Calculated properties

vdW-DF2 predicts that MnRuRhGe (space group F-43m) has a unit cell volume (Z = 4) of 237.8 Å³ and a volume per atom of 14.86 Å³. PET-OMat-S (machine-learned potential) predicts that Ta3Au3Zn3Al2Ga (space group P-1) has a conventional cell volume of 390.8 Å³ and a number of formula units Z of 2. r2SCAN gives MnNb2N3 (space group Cmcm) a cell volume of 505.0 Å³, a number of formula units Z of 8 and a volume per atom of 10.52 Å³. r2SCAN gives Ta5W5Mo2 (space group C2/m) a conventional cell volume (24 atoms) of 398.4 Å³.